Computed values

formula; symmetry; method; unit cell volume [Å³]; number of atoms in the cell
Ti₃Se₄; C2/m, no. 12; r²SCAN; 282.2; 14